Computed values

Formula  Space group  Case  Functional  Surface electron affinity χ [eV]
Cu2ZnSiTe3S  Cm  (11-1) surface plane, Cu-terminated, with Te beneath, from the bulk band edges  HSE06  4.5